First-principles data

DFT (r2SCAN) predicts that orthorhombic Ti<sub>6</sub>Ge<sub>5</sub> (Ibam, #72) has a unit cell volume of 697.8 Å³ and a number of atoms in the cell of 44.